Computed values

monoclinic Sr5Ga2Sn5 in #12 / r2SCAN / density of states at the Fermi level with spin-orbit coupling 0.40 per eV per atom
tetragonal NiRh4ZnAl2 in #123 / r2SCAN / g(EF) 0.35 per eV per atom
P63mc ZnO(11-20) on I-42m Ag2ZnSnS4(001) / r2SCAN+rVV10 / separation work 0.99 J/m² / minimum interfacial distance 2.21 angstrom / potential step due to the interface dipole 0.73 eV
LaTaSiO6 in P312 / r2SCAN / theoretical density 6.49 g/cm^3 / cohesive energy (E_coh) 6.99 eV/atom
CuSbF6 in R-3 / PBEsol+DMFT / maximum PM-phase persistent d-shell moment 0.775 μB / max. instantaneous d moment 0.994 μB
monoclinic CaCuP2O7 in #14 / r2SCAN+U / minimum P–O interatomic distance 1.50 angstrom / minimum Cu–O interatomic distance 1.93 angstrom / minimum Ca–O interatomic distance 2.40 angstrom
MnAuAl in P63/mmc / r2SCAN / cell volume per atom 15.8 Å^3/atom
monoclinic CuIn5S8 in #5, at a temperature of 300 K / r2SCAN / phonon thermal conductivity along the a axis 4.5 W/mK / κL along b 5.7 W/mK / lattice thermal conductivity κl in the c direction 4.5 W/mK